Computed values

Within hybrid DFT (HSE06), CuIrTeO6 [P-31c, no. 163] is found to have an electron effective mass along the lightest direction of 0.47 mₑ, a conduction-band effective mass along the heaviest axis of 2.9 mₑ, a me* (DOS) of 0.52 mₑ, an effective density of states for electrons at room temperature of 9.5e+18 per cm³, a mh of 2.1 mₑ and a mh* in the lightest direction of 1.8 mₑ.